First-principles data

According to PBEsol, CsRbSnI6 (space group F-43m) has a unit cell volume (36 atoms) of 1525 Å³. According to vdW-DF-C09, Ag3Zn (space group P63/mmc) has a unit cell volume of 126.9 Å³ and a number of atoms in the cell of 8. At the r2SCAN level, BiSnF7 (space group P21/c) shows a unit cell volume (36 atoms) of 558.0 Å³. According to PET-OMat-S (machine-learned potential), NiAu6Nb (space group P4/mmm) has a unit cell volume (Z = 1) of 137.1 Å³. According to MACE-MPA-0 (machine-learned potential), TiMoTa4Nb6 (space group Imm2) has a unit cell volume (24 atoms) of 428.4 Å³. According to PBEsol, In2BiSb (space group P-4m2) has a unit cell volume of 145.0 Å³ and a number of atoms in the cell of 4. According to r2SCAN, BaCa2Ga4 (space group Immm) has a unit cell volume of 390.4 Å³ and a number of formula units Z of 2. At the r2SCAN level, Sn4Pd2Ca3 (space group C2/m) shows a unit cell volume (18 atoms) of 454.5 Å³. At the r2SCAN level, RhPd3Au5 (space group Imm2) shows a unit cell volume of 292.3 Å³ and a number of atoms in the cell of 18. According to HSE06, Sc2Ti4O11 (space group C2/m) has a unit cell volume (Z = 2) of 397.9 Å³. According to r²SCAN+rVV10, C36H29N3O8 (space group P1) has a unit cell volume (76 atoms) of 711.4 Å³. According to r²SCAN+SOC, Bi5Al3Ga2 (space group I-4m2) has a unit cell volume of 648.1 Å³ and a number of formula units Z of 2.